According to DFT (r2SCAN), beta-gallium oxide (space group C2/m, monoclinic) has a hole eff. mass (19° from c) of 2.4 m0, an effective hole mass along a direction tilted 19° from the normal to the b–c plane of 3.6 m0 and a mh* along b of 6.3 m0.

At the DFT (r2SCAN) level, trigonal CaBi2O6 (space group P-31m, trigonal) shows a basal-plane hole effective mass of 12 m0 and a c-axis hole effective mass of 2.3 m0.

According to r2SCAN+rVV10, orthorhombic C12H17N4O6P (space group Pmn2_1, orthorhombic) has a c-axis hole effective mass of 7.0 m0.